At the r2SCAN with HSE06 band edges level, a Fe substitutional on Ga (Fe_{Ga}) in Ga3InN4 [P-43m] shows a ZPL (e⁻ capture at q = +1) of 1.54 eV.
According to r2SCAN with HSE06 band edges, a missing Ba atom (v_{Ba}) in BaGaNdO4 [P2_12_12_1] (remark: further charges may be stable) has a ZPL (e⁻ capture at q = -1) of 4.27 eV, a structural relaxation energy after a defect of charge -1 captures an electron of 1.22 eV, an average phonon energy ⟨ħω⟩ for electron trapping at a defect of charge -1 of 48 meV, a lower-bound Huang-Rhys factor for capture of an electron by the defect with charge -1 of 25.5, a classical energy barrier to non-radiative electron capture by the defect in charge state -1 of 1.92 eV and an emission peak energy for radiative electron capture in charge state -1 of 3.06 eV.
At the r2SCAN with HSE06 band edges level, a C-on-Al antisite defect (C_{Al}) in T2-Al2C2Mg shows a zero-phonon line (ZPL) for hole capture at q = 0 of 1.68 eV, a Franck–Condon shift for hole capture at charge 0 of 0.35 eV, a ⟨ħω⟩ (h⁺ capture, initial q = 0) of 75 meV, a lower bound on the electron–phonon coupling strength (Huang–Rhys S) for hole capture at defect charge 0 of 4.7, a classical activation energy for non-radiative capture of a hole by the defect with charge 0 of 1.24 eV and a luminescence band maximum for radiative capture of a hole by the defect with charge 0 of 1.33 eV.
According to r2SCAN with HSE06 band edges, a Eu substitutional on Hg (Eu_{Hg}) in AgCuHgS4Si [I-4] has a ZPL (e⁻ capture at q = +1) of 0.75 eV, a structural relaxation energy after a defect of charge +1 captures an electron of 0.09 eV, an emission peak energy for radiative electron capture in charge state +1 of 0.67 eV and a 300 K emission peak width (FWHM) for capture of a CBM electron by the +1 charge state of 0.16 eV.
At the r2SCAN with HSE06 band edges level, the Hf self-interstitial (Hf_{i}) in Hf3O8Zr [I-42m] (remark: further charges may be stable) shows a zero-phonon line (ZPL) for hole capture at q = +2 of 3.91 eV, a Franck–Condon shift for hole capture at charge +2 of 0.64 eV, a ⟨ħω⟩ (h⁺ capture, initial q = +2) of 63 meV, a lower bound on the electron–phonon coupling strength (Huang–Rhys S) for hole capture at defect charge +2 of 10.2, a classical activation energy for non-radiative capture of a hole by the defect with charge +2 of 4.15 eV and a luminescence band maximum for radiative capture of a hole by the defect with charge +2 of 3.26 eV.
At the r2SCAN with HSE06 band edges level, a Fe substitutional on Zn (Fe_{Zn}) in double perovskite La2O6PtZn (remark: further charges may be stable) shows a zero-phonon line (ZPL) for hole capture at q = 0 of 2.15 eV, a Franck–Condon shift for hole capture at charge 0 of 0.38 eV, a ⟨ħω⟩ (h⁺ capture, initial q = 0) of 54 meV, a lower bound on the electron–phonon coupling strength (Huang–Rhys S) for hole capture at defect charge 0 of 7.0, a classical activation energy for non-radiative capture of a hole by the defect with charge 0 of 2.07 eV and a luminescence band maximum for radiative capture of a hole by the defect with charge 0 of 1.77 eV.
At the r2SCAN with HSE06 band edges level, a missing S atom (v_{S}) in paracostibite (cobalt antimony sulfide) (remark: further charges may be stable) shows a zero-phonon line (ZPL) for hole capture at q = -1 of 0.60 eV, a Franck–Condon shift for hole capture at charge -1 of 0.05 eV, a luminescence band maximum for radiative capture of a hole by the defect with charge -1 of 0.55 eV and an emission bandwidth at 300 K for hole capture by a center of charge -1 of 0.12 eV.
At the r2SCAN with HSE06 band edges level, the Sn self-interstitial (Sn_{i}) in cubic barium stannate (remark: further charges may be stable) shows a zero-phonon line (ZPL) for hole capture at q = +3 of 1.54 eV, a Franck–Condon shift for hole capture at charge +3 of 0.86 eV, a ⟨ħω⟩ (h⁺ capture, initial q = +3) of 55 meV and an emission bandwidth at 300 K for hole capture by a center of charge +3 of 0.58 eV.
At the r2SCAN with HSE06 band edges level, an Al substitutional on Sn (Al_{Sn}) in GeO4Sn [Cmmm] (remark: further charges may be stable) shows a ZPL (e⁻ capture at q = 0) of 1.91 eV, a structural relaxation energy after a defect of charge 0 captures an electron of 1.17 eV, an average phonon energy ⟨ħω⟩ for electron trapping at a defect of charge 0 of 60 meV, a lower-bound Huang-Rhys factor for capture of an electron by the defect with charge 0 of 19.6, a classical energy barrier to non-radiative electron capture by the defect in charge state 0 of 0.12 eV and an emission peak energy for radiative electron capture in charge state 0 of 0.74 eV.
According to r2SCAN with HSE06 band edges, a missing O atom (v_{O}) in GeO4Si [P3_121] (on the 6c site with fractional coordinates (0.11, 0.7, 0.28)) (remark: further charges may be stable) has a ZPL (e⁻ capture at q = +2) of 3.90 eV, a structural relaxation energy after a defect of charge +2 captures an electron of 2.61 eV, an average phonon energy ⟨ħω⟩ for electron trapping at a defect of charge +2 of 29 meV, a lower-bound Huang-Rhys factor for capture of an electron by the defect with charge +2 of 88.8, a classical energy barrier to non-radiative electron capture by the defect in charge state +2 of 0.16 eV and an emission peak energy for radiative electron capture in charge state +2 of 1.30 eV.
At the r2SCAN with HSE06 band edges level, a S-on-Cd antisite defect (S_{Cd}) in Cd4S5Zn [R3m] (site 3a: 0 0 0.2) shows a ZPL (e⁻ capture at q = +1) of 1.50 eV, a structural relaxation energy after a defect of charge +1 captures an electron of 0.58 eV, an average phonon energy ⟨ħω⟩ for electron trapping at a defect of charge +1 of 22 meV, a lower-bound Huang-Rhys factor for capture of an electron by the defect with charge +1 of 25.9, a classical energy barrier to non-radiative electron capture by the defect in charge state +1 of 0.37 eV and an emission peak energy for radiative electron capture in charge state +1 of 0.92 eV.
According to HSE06 hybrid DFT, a Mg substitutional on Si (Mg_{Si}) in 3C-silicon carbide has a ZPL (e⁻ capture at q = -1) of 0.95 eV, a structural relaxation energy after a defect of charge -1 captures an electron of 0.37 eV, an average phonon energy ⟨ħω⟩ for electron trapping at a defect of charge -1 of 83 meV, a lower-bound Huang-Rhys factor for capture of an electron by the defect with charge -1 of 4.4, a classical energy barrier to non-radiative electron capture by the defect in charge state -1 of 0.23 eV and an emission peak energy for radiative electron capture in charge state -1 of 0.58 eV.
According to r2SCAN+rVV10 with HSE06 band edges, a F substitutional on Se (F_{Se}) in orthorhombic antimony selenide (on the 4c site with fractional coordinates (0.24, 0.25, 0.23)) (remark: The perfect crystal gains by a distortion that a defect or a carrier set off in another calculation, so it is probably unstable at 0 K, and these numbers are for the undistorted form) has a ZPL (e⁻ capture at q = 0) of 0.54 eV and a structural relaxation energy after a defect of charge 0 captures an electron of 0.79 eV.
According to r2SCAN with HSE06 band edges, a Cr substitutional on Nb (Cr_{Nb}) in Bi7Nb3O18 [P1] (site 1a: 0.83 0.64 0.79) has a zero-phonon line (ZPL) for hole capture at q = -2 of 1.66 eV, a Franck–Condon shift for hole capture at charge -2 of 0.79 eV, a ⟨ħω⟩ (h⁺ capture, initial q = -2) of 54 meV, a lower bound on the electron–phonon coupling strength (Huang–Rhys S) for hole capture at defect charge -2 of 14.7, a classical activation energy for non-radiative capture of a hole by the defect with charge -2 of 0.23 eV and a luminescence band maximum for radiative capture of a hole by the defect with charge -2 of 0.86 eV.
According to HSE06 hybrid DFT, B on Si's site in beta-Si3N4 [P63/m] has a ZPL (e⁻ capture at q = 0) of 4.93 eV, a structural relaxation energy after a defect of charge 0 captures an electron of 0.89 eV, an average phonon energy ⟨ħω⟩ for electron trapping at a defect of charge 0 of 93 meV, a lower-bound Huang-Rhys factor for capture of an electron by the defect with charge 0 of 9.6, a classical energy barrier to non-radiative electron capture by the defect in charge state 0 of 4.55 eV and an emission peak energy for radiative electron capture in charge state 0 of 4.04 eV.
At the r2SCAN with HSE06 band edges level, Mg on Sm's site in RbSmMo2O8 [Pbcn] shows a ZPL (e⁻ capture at q = 0) of 3.49 eV, a structural relaxation energy after a defect of charge 0 captures an electron of 1.48 eV, an average phonon energy ⟨ħω⟩ for electron trapping at a defect of charge 0 of 61 meV, a classical energy barrier to non-radiative electron capture by the defect in charge state 0 of 0.68 eV, an emission peak energy for radiative electron capture in charge state 0 of 2.01 eV and a 300 K emission peak width (FWHM) for capture of a CBM electron by the 0 charge state of 0.78 eV.